At the r2SCAN+rVV10 level, Mg4RhAg3 [P4/mmm] shows a unit cell volume of 135.3 Å³, a number of atoms in the cell of 8 and a volume per atom of 16.91 Å³.

At the r2SCAN level, orthorhombic N2 V3 [Pmn2_1] shows a unit cell volume (10 atoms) of 97.10 Å³.

At the PBEsol level, monoclinic Bi1 Ga4 Sb3 [Pm] shows a unit cell volume of 234.2 Å³ and a number of atoms in the cell of 8.

At the r2SCAN level, Li3MgHf12N16 [Im-3m] shows a unit cell volume (Z = 2) of 710.4 Å³.